Simulation summary

According to r²SCAN, LaYMgGa in F-43m has an unscreened Drude ħω_p of 2.75 eV, a lowest plasmon excitation energy of 12.16 eV, a solar absorptance of an opaque sample of 43 %, a light transmittance τv of a 10 nm layer of 17 % and a mean interband ε″ (800–2500 nm) of 29.
According to r²SCAN, Ba2Rh2Ge in C2/c has an unscreened Drude ħω_p of 2.62 eV, a smallest eigenvalue of the unscreened plasma frequency tensor of 1.83 eV, a lowest plasmon excitation energy of 10.72 eV, a solar absorptance of an opaque sample of 49 %, a light transmittance τv of a 10 nm layer of 29 % and a hyperbolic bandwidth of 0.00 eV.
According to r²SCAN, Zr₄Ti₃ in P6₃/m has an unscreened Drude ħω_p of 2.56 eV, a smallest eigenvalue of the unscreened plasma frequency tensor of 2.18 eV, a lowest plasmon excitation energy of 9.39 eV, a plasmonic figure of merit −ε′/ε″ at 633 nm of 0.05, a solar absorptance of an opaque sample of 37 % and a light transmittance τv of a 10 nm layer of 16 %.
According to r²SCAN, La₄CeN₅ in I4 has an unscreened Drude ħω_p of 2.41 eV, a smallest eigenvalue of the unscreened plasma frequency tensor of 2.27 eV, a lowest plasmon excitation energy of 12.06 eV, a solar absorptance of an opaque sample of 71 %, a light transmittance τv of a 10 nm layer of 61 % and a hyperbolic bandwidth of 0.00 eV.
At the r²SCAN level, BaRh6Bi4 in P-6m2 shows an unscreened Drude ħω_p of 2.78 eV, a smallest eigenvalue of the unscreened plasma frequency tensor of 2.64 eV, a lowest plasmon excitation energy of 13.55 eV, a solar absorptance of an opaque sample of 45 %, a light transmittance τv of a 10 nm layer of 23 % and a hyperbolic bandwidth of 0.00 eV.
According to r²SCAN, TiAg3 in P4/nmm has an unscreened Drude ħω_p of 5.31 eV, a smallest eigenvalue of the unscreened plasma frequency tensor of 4.63 eV, a lowest plasmon excitation energy of 8.78 eV, a plasmonic figure of merit −ε′/ε″ at 633 nm of 0.82, a solar absorptance of an opaque sample of 28 % and a light transmittance τv of a 10 nm layer of 24 %.
According to r²SCAN, Y3SiSe2 in Immm has an unscreened Drude ħω_p of 4.02 eV, a smallest eigenvalue of the unscreened plasma frequency tensor of 3.85 eV, a lowest plasmon excitation energy of 16.45 eV, a solar absorptance of an opaque sample of 61 %, a light transmittance τv of a 10 nm layer of 48 % and a hyperbolic bandwidth of 0.00 eV.
At the r²SCAN level, ZnIn₂ in I4/mcm shows an unscreened Drude ħω_p of 8.94 eV, a smallest eigenvalue of the unscreened plasma frequency tensor of 8.87 eV, a lowest plasmon excitation energy of 11.33 eV, a plasmonic figure of merit −ε′/ε″ at 633 nm of 2.4, a solar absorptance of an opaque sample of 10 % and a light transmittance τv of a 10 nm layer of 13 %.
According to r²SCAN, CaMgAu₂ in R-3m has an unscreened Drude ħω_p of 6.30 eV, a smallest eigenvalue of the unscreened plasma frequency tensor of 4.82 eV, a lowest plasmon excitation energy of 8.43 eV, a plasmonic figure of merit −ε′/ε″ at 633 nm of 0.73, a solar absorptance of an opaque sample of 28 % and a light transmittance τv of a 10 nm layer of 35 %.
At the r²SCAN level, ScRhZn2 in I4/mmm shows an unscreened Drude ħω_p of 5.38 eV, a smallest eigenvalue of the unscreened plasma frequency tensor of 4.43 eV, a lowest plasmon excitation energy of 14.17 eV, a solar absorptance of an opaque sample of 47 %, a light transmittance τv of a 10 nm layer of 19 % and a hyperbolic bandwidth of 0.00 eV.
At the r²SCAN level, SrPtN in P4₂/mmc shows an unscreened Drude ħω_p of 4.71 eV, a smallest eigenvalue of the unscreened plasma frequency tensor of 1.07 eV, a lowest plasmon excitation energy of 12.95 eV, a plasmonic figure of merit −ε′/ε″ at 633 nm of 0.06 and a solar absorptance of an opaque sample of 48 %.
At the r²SCAN level, Ba₃Al₂SnGe in Imm2 shows an unscreened Drude ħω_p of 1.98 eV, a smallest eigenvalue of the unscreened plasma frequency tensor of 0.60 eV, a lowest plasmon excitation energy of 0.59 eV, a transparency bandwidth above the plasmon resonance of 0.00 eV, a solar absorptance of an opaque sample of 59 % and a light transmittance τv of a 10 nm layer of 30 %.
At the r²SCAN level, TiAl in Pnma shows an unscreened Drude ħω_p of 2.30 eV, a smallest eigenvalue of the unscreened plasma frequency tensor of 2.06 eV, a lowest plasmon excitation energy of 16.85 eV, a solar absorptance of an opaque sample of 45 %, a light transmittance τv of a 10 nm layer of 20 % and a hyperbolic bandwidth of 0.00 eV.
At the r²SCAN level, Y₃Zr₄ in P6₃/m shows an unscreened Drude ħω_p of 2.04 eV, a lowest plasmon excitation energy of 8.84 eV, a plasmonic figure of merit −ε′/ε″ at 633 nm of 0.03, a solar absorptance of an opaque sample of 40 %, a light transmittance τv of a 10 nm layer of 19 % and a hyperbolic bandwidth of 0.00 eV.
According to r²SCAN, TaMn4Ir in F-43m has an unscreened Drude ħω_p of 2.07 eV, a lowest plasmon excitation energy of 17.18 eV, a solar absorptance of an opaque sample of 40 %, a light transmittance τv of a 10 nm layer of 14 % and a mean interband ε″ (800–2500 nm) of 42.
According to r²SCAN, YPd₄Ag in F-43m has an unscreened Drude ħω_p of 4.42 eV, a lowest plasmon excitation energy of 8.77 eV, a plasmonic figure of merit −ε′/ε″ at 633 nm of 0.18, a solar absorptance of an opaque sample of 37 %, a light transmittance τv of a 10 nm layer of 23 % and a mean interband ε″ (800–2500 nm) of 39.
According to r²SCAN, Sc₅ZrAs₆ in C2/m has an unscreened Drude ħω_p of 3.53 eV, a smallest eigenvalue of the unscreened plasma frequency tensor of 3.46 eV, a lowest plasmon excitation energy of 17.52 eV, a solar absorptance of an opaque sample of 58 %, a light transmittance τv of a 10 nm layer of 30 % and a hyperbolic bandwidth of 0.00 eV.
At the r²SCAN level, V₃FeRu₄ in R-3m shows an unscreened Drude ħω_p of 3.37 eV, a smallest eigenvalue of the unscreened plasma frequency tensor of 3.20 eV, a lowest plasmon excitation energy of 10.66 eV, a solar absorptance of an opaque sample of 37 %, a light transmittance τv of a 10 nm layer of 11 % and a hyperbolic bandwidth of 0.00 eV.
At the r²SCAN level, CaMg₃In₂ in C2/m shows an unscreened Drude ħω_p of 3.85 eV, a smallest eigenvalue of the unscreened plasma frequency tensor of 3.53 eV, a lowest plasmon excitation energy of 11.11 eV, a plasmonic figure of merit −ε′/ε″ at 633 nm of 0.48, a solar absorptance of an opaque sample of 31 % and a light transmittance τv of a 10 nm layer of 16 %.
At the r²SCAN level, TiPt₆Al in P4/mmm shows an unscreened Drude ħω_p of 3.43 eV, a lowest plasmon excitation energy of 21.90 eV, a solar absorptance of an opaque sample of 39 %, a light transmittance τv of a 10 nm layer of 10 %, a hyperbolic bandwidth of 0.00 eV and a mean interband ε″ (800–2500 nm) of 34.
At the r²SCAN level, Ti₄InC₂As in P-6m2 shows an unscreened Drude ħω_p of 3.75 eV, a smallest eigenvalue of the unscreened plasma frequency tensor of 2.57 eV, a lowest plasmon excitation energy of 16.52 eV, a solar absorptance of an opaque sample of 48 %, a light transmittance τv of a 10 nm layer of 25 % and a hyperbolic bandwidth of 0.00 eV.
At the r²SCAN level, Ho₂ReC₂ in Pnma shows an unscreened Drude ħω_p of 2.61 eV, a smallest eigenvalue of the unscreened plasma frequency tensor of 2.27 eV, a lowest plasmon excitation energy of 17.87 eV, a solar absorptance of an opaque sample of 54 %, a light transmittance τv of a 10 nm layer of 32 % and a hyperbolic bandwidth of 0.00 eV.
According to r²SCAN, CaNiGe₂ in Immm has an unscreened Drude ħω_p of 3.47 eV, a smallest eigenvalue of the unscreened plasma frequency tensor of 2.18 eV, a lowest plasmon excitation energy of 15.61 eV, a plasmonic figure of merit −ε′/ε″ at 633 nm of 0.12, a solar absorptance of an opaque sample of 44 % and a light transmittance τv of a 10 nm layer of 33 %.
According to r²SCAN, Zr₂Ru₅GeB₂ in P4/mbm has an unscreened Drude ħω_p of 3.33 eV, a smallest eigenvalue of the unscreened plasma frequency tensor of 2.21 eV, a lowest plasmon excitation energy of 21.89 eV, a solar absorptance of an opaque sample of 50 %, a light transmittance τv of a 10 nm layer of 21 % and a hyperbolic bandwidth of 0.00 eV.
At the r²SCAN level, L12 TiZn₃ in Pm-3m shows an unscreened Drude ħω_p of 3.85 eV, a lowest plasmon excitation energy of 14.44 eV, a plasmonic figure of merit −ε′/ε″ at 633 nm of 0.36, a solar absorptance of an opaque sample of 44 %, a light transmittance τv of a 10 nm layer of 40 % and a mean interband ε″ (800–2500 nm) of 42.
According to r²SCAN, TiCo₅ in Cmmm has an unscreened Drude ħω_p of 4.34 eV, a smallest eigenvalue of the unscreened plasma frequency tensor of 3.46 eV, a lowest plasmon excitation energy of 12.44 eV, a solar absorptance of an opaque sample of 38 %, a light transmittance τv of a 10 nm layer of 14 % and a hyperbolic bandwidth of 0.00 eV.
At the r²SCAN level, Ti₂Pd₃Cu₂ in C2/m shows an unscreened Drude ħω_p of 2.85 eV, a smallest eigenvalue of the unscreened plasma frequency tensor of 2.34 eV, a lowest plasmon excitation energy of 10.90 eV, a solar absorptance of an opaque sample of 43 %, a light transmittance τv of a 10 nm layer of 17 % and a hyperbolic bandwidth of 0.00 eV.
At the r²SCAN level, MgAu₅ in C2/m shows an unscreened Drude ħω_p of 7.56 eV, a smallest eigenvalue of the unscreened plasma frequency tensor of 7.39 eV, a plasmonic figure of merit −ε′/ε″ at 633 nm of 2.5, a solar absorptance of an opaque sample of 23 %, a light transmittance τv of a 10 nm layer of 50 % and a hyperbolic bandwidth of 0.00 eV.
According to r²SCAN, Pd₆AuBi₃ in C2/m has an unscreened Drude ħω_p of 4.03 eV, a smallest eigenvalue of the unscreened plasma frequency tensor of 3.61 eV, a plasmonic figure of merit −ε′/ε″ at 633 nm of 0.23, a solar absorptance of an opaque sample of 38 %, a light transmittance τv of a 10 nm layer of 23 % and a hyperbolic bandwidth of 0.00 eV.
At the r²SCAN level, eta-Ta₂N₃ in Pnma shows an unscreened Drude ħω_p of 2.66 eV, a smallest eigenvalue of the unscreened plasma frequency tensor of 1.79 eV, a lowest plasmon excitation energy of 0.85 eV, a transparency bandwidth above the plasmon resonance of 0.00 eV, a solar absorptance of an opaque sample of 64 % and a light transmittance τv of a 10 nm layer of 44 %.
At the r²SCAN level, Sr₂Mg₅As₃N₂ in I4/mmm shows an unscreened Drude ħω_p of 2.04 eV, a smallest eigenvalue of the unscreened plasma frequency tensor of 1.15 eV, a lowest plasmon excitation energy of 1.32 eV, a transparency bandwidth above the plasmon resonance of 0.00 eV, a solar absorptance of an opaque sample of 72 % and a light transmittance τv of a 10 nm layer of 82 %.
According to r²SCAN+rVV10, NiTeS in P3m1 has an unscreened Drude ħω_p of 4.35 eV, a smallest eigenvalue of the unscreened plasma frequency tensor of 4.26 eV, a lowest plasmon excitation energy of 20.41 eV, a plasmonic figure of merit −ε′/ε″ at 633 nm of 0.33, a solar absorptance of an opaque sample of 37 % and a light transmittance τv of a 10 nm layer of 20 %.